Formula; Symmetry; System; Functional; Volume [Å³ per atom]
trigonal Sc4CuAuZnAl; P3m1; superlattice period 3 + 3; MACE-MPA-0 (machine-learned potential); 19
monoclinic Pb5SnS2Te4; Pm; -; r2SCAN; 32